Calculations on monoclinic Tm$_{2}$MoO$_{6}$ in C2/c, No. 15 with r2SCAN meta-GGA yield a shear modulus of 60.8 GPa, a Young's modulus of 159 GPa, a Poisson ratio of 0.31, a density of 8.03 g/cm³, a hydrostatic bulk modulus of 137 GPa and a universal anisotropy index of 0.65. With r2SCAN meta-GGA, we obtain for Pd4PtAu in P4/mmm a mean interband ε2 from 800 to 2500 nm of 49. With LAK, we obtain for tetragonal Na$_{2}$Mg$_{2}$SbP in P4/nmm, No. 129 (2 + 2 superlattice) a volume of 24.3 Å³/atom. Calculations on orthorhombic Rh$_{5}$Pt$_{6}$In in Cmmm, No. 65 with r2SCAN meta-GGA yield a sizes of spin moments (with spin-orbit coupling, Pt) of 0.21 μB and a net spin moment (with spin-orbit coupling) of 3.62 μB per formula unit. Calculations on triclinic Ca$_{2}$La$_{2}$MgTi$_{3}$O$_{12}$ in P1, No. 1 with an optimally tuned hybrid with spin-orbit coupling yield a calculated band gap of 4.29 eV. Calculations on Ag2MgSiS4 in I-42m with r2SCAN meta-GGA yield an energy above hull of 29 meV/atom, a cohesive energy of 3.75 eV/atom and a density of 3.80 g/cm³. With r2SCAN+U, we obtain for tetragonal RaCrF$_{4}$ in I4/mcm, No. 140 a hole mass (in the ab plane) of 27 m_e. Calculations on NiTe in I4/m with PBEsol+DMFT yield a largest lasting moment of a d shell in the paramagnet of 0.091 μB, a largest instantaneous moment of a d shell of 0.984 μB and a mass enhancement of the quasiparticles of 1.322. With r2SCAN meta-GGA, we obtain for orthorhombic Mn$_{3}$Al$_{4}$ in Immm, No. 71 a volume of 14.4 Å³/atom. Calculations on orthorhombic TiRu$_{7}$ in Fmm2, No. 42 with GGA-PBEsol yield a phonon-limited resistivity at 300 K of 24.8 μΩ cm. With r2SCAN meta-GGA, we obtain for orthorhombic HfGaGe in Cmcm, No. 63 an elastic constant (C44) of 68.6 GPa, an elastic constant (C55) of 129 GPa and an elastic constant (C66) of 83.6 GPa. With GGA-PBEsol, we obtain for tetragonal Sr$_{2}$CdO$_{2}$ClBr in I4mm, No. 107 a static dielectric constant of 22.6. With r2SCAN meta-GGA, we obtain for the N$_{\mathrm{C}}$ defect in rhombohedral YAlCO in R$\bar{3}$m, No. 166 (1 in 8) a lattice constant a of 3.438 Å, a lattice constant c of 30.94 Å, a mean distance from the doped site to its 3 nearest neighbours of 2.067 Å and a change in volume per atom of -1.232 %. With vdW-DF2, we obtain for monoclinic tungsten dioxide in P2$_{1}$/c, No. 14 a lattice constant a of 5.703 Å, a lattice constant b of 5.007 Å, a lattice constant c of 5.803 Å and a cell angle β of 120.21 degrees. When it is measured, a = 4.86, c = 2.77 Å (distorted rutile, rutile-type tetragonal cell of distorted structure, on the paper's own axes). With GGA-PBEsol, we obtain for RbKAuP in Ama2 a volume of 28.9 Å³/atom. With PET-OMat-S (machine-learned potential), we obtain for trigonal YAgTe$_{2}$ in P$\bar{3}$m1, No. 164 a bulk modulus of 46 GPa.